With Boltzmann equation in PET-MAD, on a structure that the potential relaxed and DFT didn't, we obtain for tetragonal lithium scandate (LiScO2) (space group No. 141) (temperature: 300) a Tr(κL)/3 at 300 K (BTE, ML interatomic potential) of 6.57 W/mK, a MLIP-BTE lattice thermal conductivity κL in the best-conducting direction at 300 K of 7.02 W/mK, a lattice contribution to the thermal conductivity at 300 K, minimized over direction (Boltzmann equation, ML interatomic potential) of 5.68 W/mK, a ratio of κL along the most conductive direction to that along the least conductive at 300 K (Boltzmann transport, ML interatomic potential) of 1.24, a Tr(κL)/3 of the isotope-pure crystal at 300 K from the phonon Boltzmann equation with an ML interatomic potential of 6.60 W/mK and an average phonon linewidth-to-frequency ratio at 300 K from the Boltzmann transport equation with a machine-learned interatomic potential of 6.5 %.
With Boltzmann equation in PET-MAD, on a structure that the potential relaxed and DFT didn't, we obtain for trigonal KLiBe2Sb2 (space group No. 164) (temperature: 300, grain: 50) a Tr(κL)/3 at 300 K (BTE, ML interatomic potential) of 4.71 W/mK, a MLIP-BTE lattice thermal conductivity κL in the best-conducting direction at 300 K of 6.46 W/mK, a lattice contribution to the thermal conductivity at 300 K, minimized over direction (Boltzmann equation, ML interatomic potential) of 1.22 W/mK, a ratio of κL along the most conductive direction to that along the least conductive at 300 K (Boltzmann transport, ML interatomic potential) of 5.30, a Tr(κL)/3 of the isotope-pure crystal at 300 K from the phonon Boltzmann equation with an ML interatomic potential of 4.78 W/mK and an average phonon linewidth-to-frequency ratio at 300 K from the Boltzmann transport equation with a machine-learned interatomic potential of 3.4 %.
With Boltzmann equation in PET-MAD, on a structure that the potential relaxed and DFT didn't, we obtain for tetragonal Zn2TiGeN4 (space group No. 82) (temperature: 300) a Tr(κL)/3 at 300 K (BTE, ML interatomic potential) of 44.45 W/mK, a MLIP-BTE lattice thermal conductivity κL in the best-conducting direction at 300 K of 45.39 W/mK, a lattice contribution to the thermal conductivity at 300 K, minimized over direction (Boltzmann equation, ML interatomic potential) of 43.98 W/mK, a ratio of κL along the most conductive direction to that along the least conductive at 300 K (Boltzmann transport, ML interatomic potential) of 1.03, a Tr(κL)/3 of the isotope-pure crystal at 300 K from the phonon Boltzmann equation with an ML interatomic potential of 47.46 W/mK and an average phonon linewidth-to-frequency ratio at 300 K from the Boltzmann transport equation with a machine-learned interatomic potential of 0.8 %.
Calculations on trigonal La2PtO2 (space group No. 164) (temperature: 300) with Boltzmann equation in PET-MAD (on a structure that the potential relaxed and DFT didn't) yield a Tr(κL)/3 at 300 K (BTE, ML interatomic potential) of 4.90 W/mK, a MLIP-BTE lattice thermal conductivity κL in the best-conducting direction at 300 K of 5.00 W/mK, a lattice contribution to the thermal conductivity at 300 K, minimized over direction (Boltzmann equation, ML interatomic potential) of 4.80 W/mK, a ratio of κL along the most conductive direction to that along the least conductive at 300 K (Boltzmann transport, ML interatomic potential) of 1.06, a Tr(κL)/3 of the isotope-pure crystal at 300 K from the phonon Boltzmann equation with an ML interatomic potential of 5.00 W/mK and an average phonon linewidth-to-frequency ratio at 300 K from the Boltzmann transport equation with a machine-learned interatomic potential of 1.9 %.
With Boltzmann equation in PET-MAD, on a structure that the potential relaxed and DFT didn't, we obtain for trigonal NaMg2BiTe (space group No. 156) (temperature: 300) a Tr(κL)/3 at 300 K (BTE, ML interatomic potential) of 1.70 W/mK, a MLIP-BTE lattice thermal conductivity κL in the best-conducting direction at 300 K of 2.12 W/mK, a lattice contribution to the thermal conductivity at 300 K, minimized over direction (Boltzmann equation, ML interatomic potential) of 0.86 W/mK, a ratio of κL along the most conductive direction to that along the least conductive at 300 K (Boltzmann transport, ML interatomic potential) of 2.46, a Tr(κL)/3 of the isotope-pure crystal at 300 K from the phonon Boltzmann equation with an ML interatomic potential of 1.72 W/mK and an average phonon linewidth-to-frequency ratio at 300 K from the Boltzmann transport equation with a machine-learned interatomic potential of 5.5 %.
Calculations on AuScS2 (space group R-3m) (temperature: 300) with Boltzmann equation in PET-MAD (on a structure that the potential relaxed and DFT didn't) yield a Tr(κL)/3 at 300 K (BTE, ML interatomic potential) of 8.80 W/mK, a MLIP-BTE lattice thermal conductivity κL in the best-conducting direction at 300 K of 10.40 W/mK, a lattice contribution to the thermal conductivity at 300 K, minimized over direction (Boltzmann equation, ML interatomic potential) of 8.00 W/mK, a ratio of κL along the most conductive direction to that along the least conductive at 300 K (Boltzmann transport, ML interatomic potential) of 1.30, a Tr(κL)/3 of the isotope-pure crystal at 300 K from the phonon Boltzmann equation with an ML interatomic potential of 8.80 W/mK and an average phonon linewidth-to-frequency ratio at 300 K from the Boltzmann transport equation with a machine-learned interatomic potential of 1.5 %.
Calculations on monoclinic Rb3CuAg2P2 (space group No. 12) (temperature: 300) with Boltzmann equation in PET-MAD, on a structure that the potential relaxed and DFT didn't yield a Tr(κL)/3 at 300 K (BTE, ML interatomic potential) of 0.69 W/mK, a MLIP-BTE lattice thermal conductivity κL in the best-conducting direction at 300 K of 0.75 W/mK, a lattice contribution to the thermal conductivity at 300 K, minimized over direction (Boltzmann equation, ML interatomic potential) of 0.64 W/mK, a ratio of κL along the most conductive direction to that along the least conductive at 300 K (Boltzmann transport, ML interatomic potential) of 1.17, a Tr(κL)/3 of the isotope-pure crystal at 300 K from the phonon Boltzmann equation with an ML interatomic potential of 0.69 W/mK and an average phonon linewidth-to-frequency ratio at 300 K from the Boltzmann transport equation with a machine-learned interatomic potential of 5.3 %.
Calculations on orthorhombic potassium metatitanate (K2TiO3) (space group No. 63) (temperature: 300) with Boltzmann equation in PET-MAD (on a structure that the potential relaxed and DFT didn't) yield a Tr(κL)/3 at 300 K (BTE, ML interatomic potential) of 2.70 W/mK, a MLIP-BTE lattice thermal conductivity κL in the best-conducting direction at 300 K of 4.80 W/mK, a lattice contribution to the thermal conductivity at 300 K, minimized over direction (Boltzmann equation, ML interatomic potential) of 1.50 W/mK, a ratio of κL along the most conductive direction to that along the least conductive at 300 K (Boltzmann transport, ML interatomic potential) of 3.14, a Tr(κL)/3 of the isotope-pure crystal at 300 K from the phonon Boltzmann equation with an ML interatomic potential of 2.70 W/mK and an average phonon linewidth-to-frequency ratio at 300 K from the Boltzmann transport equation with a machine-learned interatomic potential of 4.7 %.
With Boltzmann equation in PET-MAD (on a structure that the potential relaxed and DFT didn't), we obtain for ThNF (space group P4/nmm) (temperature: 300) a Tr(κL)/3 at 300 K (BTE, ML interatomic potential) of 3.60 W/mK, a MLIP-BTE lattice thermal conductivity κL in the best-conducting direction at 300 K of 4.60 W/mK, a lattice contribution to the thermal conductivity at 300 K, minimized over direction (Boltzmann equation, ML interatomic potential) of 1.60 W/mK, a ratio of κL along the most conductive direction to that along the least conductive at 300 K (Boltzmann transport, ML interatomic potential) of 2.92, a Tr(κL)/3 of the isotope-pure crystal at 300 K from the phonon Boltzmann equation with an ML interatomic potential of 3.60 W/mK and an average phonon linewidth-to-frequency ratio at 300 K from the Boltzmann transport equation with a machine-learned interatomic potential of 7.3 %.
With Boltzmann equation in PET-MAD, on a structure that the potential relaxed and DFT didn't, we obtain for rhombohedral LaGaGeI (space group No. 166) (temperature: 300) a Tr(κL)/3 at 300 K (BTE, ML interatomic potential) of 4.52 W/mK, a Tr(κL)/3 of the isotope-pure crystal at 300 K from the phonon Boltzmann equation with an ML interatomic potential of 4.55 W/mK, an average phonon linewidth-to-frequency ratio at 300 K from the Boltzmann transport equation with a machine-learned interatomic potential of 1.4 %, an off-diagonal fraction κOD/κL at 300 K (phonon Boltzmann transport, MLFF) of 4 %, a four-phonon scattering rate normalized to the total rate for heat-carrying phonons at 300 K (BTE with MLP force constants) of 8 % and a Λ at κ_cum/κL = 0.5 (MLP-based phonon BTE, 300 K) of 79.6 nm.
With Boltzmann equation in PET-MAD (on a structure that the potential relaxed and DFT didn't), we obtain for beta-zirconium nitride chloride (temperature: 300) a Tr(κL)/3 at 300 K (BTE, ML interatomic potential) of 14.30 W/mK, a Tr(κL)/3 of the isotope-pure crystal at 300 K from the phonon Boltzmann equation with an ML interatomic potential of 15.10 W/mK, an average phonon linewidth-to-frequency ratio at 300 K from the Boltzmann transport equation with a machine-learned interatomic potential of 1.0 % and a Λ at κ_cum/κL = 0.5 (MLP-based phonon BTE, 300 K) of 52.9 nm.
Calculations on Ag3BO3 (space group R-3c) (temperature: 300) with Boltzmann equation in PET-MAD, on a structure that the potential relaxed and DFT didn't yield a Tr(κL)/3 at 300 K (BTE, ML interatomic potential) of 1.73 W/mK, a MLIP-BTE lattice thermal conductivity κL in the best-conducting direction at 300 K of 2.00 W/mK, a lattice contribution to the thermal conductivity at 300 K, minimized over direction (Boltzmann equation, ML interatomic potential) of 1.20 W/mK, a ratio of κL along the most conductive direction to that along the least conductive at 300 K (Boltzmann transport, ML interatomic potential) of 1.66, a Tr(κL)/3 of the isotope-pure crystal at 300 K from the phonon Boltzmann equation with an ML interatomic potential of 1.77 W/mK and an average phonon linewidth-to-frequency ratio at 300 K from the Boltzmann transport equation with a machine-learned interatomic potential of 7.9 %.
Calculations on trigonal BaIn4P4 (space group No. 164) (temperature: 300) with Boltzmann equation in PET-MAD, on a structure that the potential relaxed and DFT didn't yield a Tr(κL)/3 at 300 K (BTE, ML interatomic potential) of 11.17 W/mK, a MLIP-BTE lattice thermal conductivity κL in the best-conducting direction at 300 K of 12.97 W/mK, a lattice contribution to the thermal conductivity at 300 K, minimized over direction (Boltzmann equation, ML interatomic potential) of 7.57 W/mK, a ratio of κL along the most conductive direction to that along the least conductive at 300 K (Boltzmann transport, ML interatomic potential) of 1.71, a Tr(κL)/3 of the isotope-pure crystal at 300 K from the phonon Boltzmann equation with an ML interatomic potential of 11.25 W/mK and an average phonon linewidth-to-frequency ratio at 300 K from the Boltzmann transport equation with a machine-learned interatomic potential of 0.9 %.
With Boltzmann equation in PET-MAD, on a structure that the potential relaxed and DFT didn't, we obtain for SrTeS3 (space group P212121) (temperature: 300) a Tr(κL)/3 at 300 K (BTE, ML interatomic potential) of 0.43 W/mK, a MLIP-BTE lattice thermal conductivity κL in the best-conducting direction at 300 K of 0.50 W/mK, a lattice contribution to the thermal conductivity at 300 K, minimized over direction (Boltzmann equation, ML interatomic potential) of 0.37 W/mK, a ratio of κL along the most conductive direction to that along the least conductive at 300 K (Boltzmann transport, ML interatomic potential) of 1.35, a Tr(κL)/3 of the isotope-pure crystal at 300 K from the phonon Boltzmann equation with an ML interatomic potential of 0.44 W/mK and an average phonon linewidth-to-frequency ratio at 300 K from the Boltzmann transport equation with a machine-learned interatomic potential of 6.1 %.
With Boltzmann equation in PET-OMAD, on a structure that the potential relaxed and DFT didn't, we obtain for orthorhombic Cs2BaCdSb2 (space group No. 26) (temperature: 300) a Tr(κL)/3 at 300 K (BTE, ML interatomic potential) of 0.45 W/mK, a MLIP-BTE lattice thermal conductivity κL in the best-conducting direction at 300 K of 0.59 W/mK, a lattice contribution to the thermal conductivity at 300 K, minimized over direction (Boltzmann equation, ML interatomic potential) of 0.28 W/mK, a ratio of κL along the most conductive direction to that along the least conductive at 300 K (Boltzmann transport, ML interatomic potential) of 2.07, a Tr(κL)/3 of the isotope-pure crystal at 300 K from the phonon Boltzmann equation with an ML interatomic potential of 0.45 W/mK and an average phonon linewidth-to-frequency ratio at 300 K from the Boltzmann transport equation with a machine-learned interatomic potential of 4.4 %.
Calculations on tetragonal CaPdF4 (space group No. 140) (temperature: 300) with Boltzmann equation in PET-MAD, on a structure that the potential relaxed and DFT didn't yield a Tr(κL)/3 at 300 K (BTE, ML interatomic potential) of 5.55 W/mK, a MLIP-BTE lattice thermal conductivity κL in the best-conducting direction at 300 K of 6.20 W/mK, a lattice contribution to the thermal conductivity at 300 K, minimized over direction (Boltzmann equation, ML interatomic potential) of 5.23 W/mK, a ratio of κL along the most conductive direction to that along the least conductive at 300 K (Boltzmann transport, ML interatomic potential) of 1.19, a Tr(κL)/3 of the isotope-pure crystal at 300 K from the phonon Boltzmann equation with an ML interatomic potential of 5.59 W/mK and an average phonon linewidth-to-frequency ratio at 300 K from the Boltzmann transport equation with a machine-learned interatomic potential of 2.5 %.